First-principles data

formula & space group & theory & remark & E$_{g}$^dir − E$_{g}$ (DD-r2SCANH) [eV] \\
\hline
pyrochlore terbium stannate & - & DD-r²SCANH & 4f levels left out & 0.00 \\
BaGe$_{3}$O$_{4}$ & P$\bar{6}$2c & DD-r²SCANH with spin-orbit coupling & - & 0.00 \\